Calculated properties

naldrettite (Pd₂Sb) was studied in r2SCAN+SOC, where its unit cell volume equals 422.1 Å³ and its number of atoms in the cell equals 24. ScInSe₂ (space group No. 166) was studied in r2SCAN+rVV10, where its unit cell volume (hexagonal axes) equals 300.8 Å³ and its number of formula units Z equals 3. HfTa2C2 (space group Immm) was studied in r2SCAN+D3(BJ)+SOC, where its unit cell volume (10 atoms) equals 135.0 Å³ and its volume per atom equals 13.50 Å³. Within r2SCAN+rVV10, zinc-blende AlP (space group No. 216) is found to have a unit cell volume (8 atoms) of 163.7 Å³. Within PBE, SrTc₂O₈ (space group No. 82) is found to have a unit cell volume of 380.8 Å³, a number of atoms in the cell of 22 and a volume per atom of 17.31 Å³. Within r2SCAN+rVV10, PdTaNbS₆ (space group No. 8) is found to have a unit cell volume of 350.6 Å³ and a number of formula units Z of 2. Within PET-OMATPES (a learned potential that was trained on r2SCAN), at its own relaxed structure and not DFT's, FeB-type HfSi is found to have a unit cell volume of 135.0 Å³ and a number of atoms in the cell of 8. Ti₅WC₃ (space group No. 156) was studied in MACE-MPA-0 (machine-learned potential), where its unit cell volume equals 116.5 Å³ and its number of atoms in the cell equals 9. Within PET-OMAD-S (machine-learned potential), Ga₃PAs₂ (space group No. 156) is found to have a unit cell volume (Z = 1) of 130.8 Å³. Within r2SCAN, Pt₂SeCl₂ (space group No. 119) is found to have a unit cell volume (10 atoms) of 231.2 Å³ and a volume per atom of 23.12 Å³. Ti₆Co₅Fe (space group No. 71) was studied in r2SCAN, where its unit cell volume equals 319.6 Å³ and its number of formula units Z equals 2. Within r2SCAN, CrSn₂ (space group No. 70) (remark: not the ground state; doubtful) is found to have a unit cell volume (48 atoms) of 1031 Å³. Within MACE-MPA-0 (machine-learned potential), Nb₄Rh₄Ga₂BiSb (space group No. 82) is found to have a unit cell volume (24 atoms) of 465.5 Å³ and a volume per atom of 19.39 Å³. Within r2SCAN+rVV10, trigonal Ge₂Bi₂Te₅ is found to have a unit cell volume of 279.9 Å³ and a number of formula units Z of 1. CaScTaIr₂ (space group No. 119) was studied in PBEsol, where its unit cell volume equals 205.0 Å³, its number of formula units Z equals 2 and its volume per atom equals 20.50 Å³. Within LDA, MnBiO₄ (space group No. 63) is found to have a unit cell volume (Z = 4) of 268.4 Å³. Within r2SCAN, CsRbO (space group No. 216) is found to have a unit cell volume of 340.7 Å³, a number of formula units Z of 4 and a volume per atom of 28.39 Å³. Within PBE, CdSc₂Se₄ (space group No. 111) is found to have a unit cell volume of 213.8 Å³ and a number of formula units Z of 1. cubic perovskite NaZnF₃ was studied in SCAN, where its unit cell volume equals 62.81 Å³ and its number of formula units Z equals 1. SrPtO₃ (space group No. 182) was studied in MACE-MPA-0 (machine-learned potential), where its unit cell volume equals 157.8 Å³, its number of formula units Z equals 2 and its volume per atom equals 15.78 Å³. Within Stillinger-Weber (force field), Cd5HgS3Se3 (space group Cm) is found to have a unit cell volume (24 atoms) of 630.9 Å³. SnGe (space group No. 216) was studied in PBEsol+SOC, where its unit cell volume equals 230.6 Å³ and its number of formula units Z equals 4. Within PBE, Ti3MoCN (space group Imm2) is found to have a unit cell volume of 155.7 Å³ and a number of atoms in the cell of 12. Within r2SCAN+rVV10, TlBi (space group No. 156) is found to have a unit cell volume of 188.9 Å³ and a number of atoms in the cell of 6.